r2SCAN+U run on monoclinic MnZrO4 (space group P2/c) finished: elastic constant C11 = 385 GPa, elastic constant C12 = 133 GPa, elastic constant C13 = 162 GPa, elastic constant C22 = 273 GPa, elastic constant C23 = 108 GPa, elastic constant C33 = 430 GPa
DFT-LDA run on NbRu5 (space group Cmmm) finished: density of electronic states g(E) within roughly 0.4 eV on either side of the Fermi level = 1.050 states/eV per atom